DFT results

Compound & Space group & Functional & Result \\
\hline
LaAlGeI$_{2}$ & R3m & r2SCAN+D4 & unit-cell volume (hexagonal axes) 505.7 Å³; number of atoms in the cell 15; volume per atom 33.71 Å³ \\
RhMn3Se8 & P-3m1 & r2SCAN+rVV10 & unit cell volume (12 atoms) 244.9 Å³; volume per atom 20.41 Å³ \\
AgIn$_{3}$Sb$_{2}$Te$_{2}$ & P-4m2 & HSEsol & unit cell volume 267.4 Å³; number of formula units Z 1; volume per atom 33.42 Å³ \\
Hf$_{2}$Nb$_{3}$WN$_{6}$ & Amm2 & GGA-PBEsol & cell volume (Z = 2) 255.5 Å³; volume per atom 10.65 Å³ \\
β-SiC & - & PET-OMat-S (machine-learned potential) & unit cell volume 83.81 Å³; number of formula units Z 4 \\
Co$_{5}$Pt$_{2}$ & C2/m & MACE-MPA-0 (machine-learned potential) & unit-cell volume 174.6 Å³; number of formula units Z 2 \\
Ag$_{2}$CdSnSe$_{2}$S$_{2}$ & C2 & r2SCAN+rVV10 & unit cell volume 411.7 Å³; number of atoms in the cell 16 \\
HfZrNiSi3 & Amm2, No. 38 & r²SCAN & unit cell volume 195.0 Å³; number of formula units Z 2 \\
Li$_{2}$BaI$_{4}$ & I422 & r2SCAN+rVV10 & unit cell volume 509.2 Å³; number of atoms in the cell 14 \\
Li$_{3}$MnNi$_{4}$O$_{8}$ & C2/m & PBE+U & unit cell volume (32 atoms) 287.4 Å³ \\
Sb$_{2}$TeSe$_{2}$ & R3m & HSE06+D3 & unit cell volume (hexagonal axes, 15 atoms) 416.2 Å³ \\
YCuSn$_{2}$ & P2$_{1}$/m & r²SCAN & unit cell volume 183.2 Å³; number of formula units Z 2; volume per atom 22.90 Å³ \\
ScTa$_{2}$B$_{6}$ & P6/mmm & GGA-PBE & volume of the conventional unit cell 84.60 Å³; number of atoms in the cell 9; volume per atom 9.400 Å³ \\
Ga7AsSe20 & Cm & rev-vdW-DF2 & unit cell volume 1417 Å³; number of formula units Z 2 \\
Na$_{7}$O$_{2}$(PO$_{4}$) & Cm & GGA-PBEsol & volume of the unit cell 393.4 Å³; number of atoms in the cell 28 \\
Sr2IrO4 & I4/mmm & PET-MAD-S 1.6 (machine-learned potential) & cell volume (Z = 2) 193.5 Å³ \\
MgCd3S2Se2 & Cm & GGA-PBEsol & cell volume V 414.3 Å³; number of formula units Z 2 \\
SnGe$_{3}$Te$_{4}$ & Pm & rev-vdW-DF2 & cell volume V 232.3 Å³; number of formula units Z 1 \\
Zr$_{2}$CoP & P2$_{1}$/m & r²SCAN & conventional cell volume (8 atoms) 133.5 Å³ \\
CsRbSnBr$_{6}$ & F-43m & PET-OMAD-S (machine-learned potential) & volume of the conventional unit cell 1231 Å³; number of formula units Z 4 \\
B6N5As & Cm & GGA-PBEsol & cell volume (24 atoms) 168.6 Å³ \\
In6GaAs3Sb4 & Cm & CHGNet 0.3.0 (machine-learned potential) & unit cell volume 900.6 Å³; number of formula units Z 2 \\
ZrTiSi & P-62m & GGA-PBEsol & unit cell volume (9 atoms) 154.5 Å³ \\
MgScTaO$_{5}$ & P2$_{1}$/c & r2SCAN+U & volume of the unit cell (32 atoms) 403.2 Å³; volume per atom 12.60 Å³ \\